First-principles data

Pd₁₂GaSb₃ (No. 123) by DFT-r2SCAN → optical absorption per unit volume of a small spherical particle in water between 400 and 700 nm 13 μm²/μm³, optical absorption per unit volume of a small spherical particle in water between 700 and 1350 nm 3.1 μm²/μm³
LaTa₃O₉ (No. 11), holes by r2SCAN with spin–orbit coupling → S at carrier concentration 1e+18 cm⁻³ and T = 600 K 825 μV K⁻¹, S at carrier concentration 1e+19 cm⁻³ and T = 600 K 627 μV K⁻¹, S at carrier concentration 1e+20 cm⁻³ and T = 600 K 429 μV K⁻¹, S at carrier concentration 1e+21 cm⁻³ and T = 600 K 234 μV K⁻¹
K2(OH)Br (P21/m), holes by r2SCAN with spin–orbit coupling (remark: The holes are so heavy that they may hop rather than move in bands, which the calculation assumes) → S at carrier concentration 1e+18 cm⁻³ and T = 900 K 889 μV K⁻¹, S at carrier concentration 1e+19 cm⁻³ and T = 900 K 691 μV K⁻¹, S at carrier concentration 1e+20 cm⁻³ and T = 900 K 493 μV K⁻¹, S at carrier concentration 1e+21 cm⁻³ and T = 900 K 294 μV K⁻¹
Nb₂VSb (No. 40) by DFT-r2SCAN → elastic stiffness constant C44 120 GPa, elastic stiffness constant C55 67.8 GPa, elastic stiffness constant C66 68.3 GPa
Sb3TeS (P2/c), 2 + 2 superlattice by DFT-r2SCAN → E_form -0.07 eV atom⁻¹
YAgS₂ (No. 113) by DFT-PBEsol → lowest optical phonon frequency at Γ (imaginary shown as negative) 45.87 cm^-1
Tb₃Cu₃Sb₄ (No. 220), Cu self-interstitial (Cuᵢ) by DD-RSH-CAM (remark: 4f levels left out) → charge-state transition level (0/+) referenced to the VBM 0.36 eV, charge-state transition level (0/+) under the CBM 0.00 eV
Ca2Ag3Al4Sn (P-4m2), 119Sn Mössbauer spectrum by DFT-r2SCAN → Sn Mössbauer isomer shift with respect to CaSnO₃ or SnO₂ 1.84 mm/s, QS(Sn) 0.58 mm/s, V_zz at the Sn nucleus -7.01 ×10²¹ V/m², η_Q(Sn) 0.00
ordered GeSe₀.₈₇₅S₀.₁₂₅ (No. 2), Ge 3d5/2 core level by DFT-HSE06 → E_B measured from E_VBM 29.25 eV
K2Ac2Hf3O10 (I4/mmm) by DFT-r2SCAN → computed minimum direct band gap 4.33 eV, computed E_g (with SOC) 4.26 eV
Ba₂Sb(100) surface (No. 139) by r2SCAN+rVV10 → electron work function 2.46 eV
TlAgS (Pnma) by r2SCAN with spin–orbit coupling → SOC-induced valence-band spin splitting 0.00 meV, spin-splitting parameter α of the valence band 0.00 eV Å, spin splitting Δ_CB 0.00 meV, spin-splitting parameter α of the conduction band 0.00 eV Å
PdCuAsO (No. 129) by DFT-r2SCAN → G 18.2 GPa, Young modulus 50.6 GPa, lateral contraction ratio ν 0.39, theoretical density 6.52 g/cm3, bulk modulus under hydrostatic loading 68.7 GPa, universal anisotropy 4.4
La2Mg3Ag (Pmm2) by DFT-r2SCAN → density of states at the Fermi level 0.72 per eV per atom
Zr₅TaPd₂Zn₄ (No. 139) by PET-MAD-S 1.6 (machine-learned potential) (remark: doubtful: the cell and its end members may not have kept one structure) → energy relative to the composition-weighted average of Zr₃PdZn₂ and Ta₃PdZn₂ in their P4/mmm forms -7.914 meV/atom
C5H14Cl2N2O3Pt (P-1) by r2SCAN+rVV10 → avg. Bader charge (N) -0.58 e, avg. Bader charge (H) 0.25 e, avg. Bader charge (Pt) 0.67 e, avg. Bader charge (C) 0.17 e, avg. Bader charge (O) -0.92 e, avg. Bader charge (Cl) -0.52 e